CaZn2Ga3 (Immm) by r2SCAN → σ_abs/V for a small spherical nanoparticle in water at λ = 400–700 nm 11 μm²/μm³, σ_abs/V for a small spherical nanoparticle in water at λ = 700–1350 nm 2.6 μm²/μm³
AuCo₃La₃ (No. 11) by r2SCAN → density of states at the Fermi energy 0.86 per eV per atom
Zn₂Ni₄La (No. 139) by r2SCAN → zinc 3d occupation number per atom 9.9, EF-referenced center of mass of the occupied Zn 3d partial DOS -7.19 eV
TaCr₃Cu₂S₈ (No. 166) by r2SCAN → spin-orbit-corrected cohesive energy E_coh 4.48 eV atom⁻¹
Cd₂TeS (No. 115) by HSE06 with spin–orbit coupling → intrinsic electrical conductivity divided by the relaxation time at 600 K 3.4e-05 ×10¹⁸ per Ω m s, intrinsic electrical conductivity divided by the relaxation time at 900 K 0.0029 ×10¹⁸ per Ω m s
CdCu₂GeTe₂Se₂ (No. 5), missing Ge atom by r2SCAN+rVV10 with HSE06 band edges (remark: further charges may be stable) → luminescence band width at 300 K for capture of a hole by the defect with charge +1 0.21 eV
ScBaF₅ (No. 15) by r2SCAN (remark: has imaginary modes) → optical dielectric constant 2.59, index of refraction (n) 1.61, birefringence 0.019, R (below Eg) 0.055, electronic polarizability volume 7.88 Å³ per formula unit, maximum polar LO phonon wavenumber 591 1/cm
NbSr₂N₃ (No. 15) by r2SCAN → convex hull distance ΔE_hull 0.0 meV/atom, cohesive energy of the solid 5.36 eV atom⁻¹, density 4.85 g/cm^3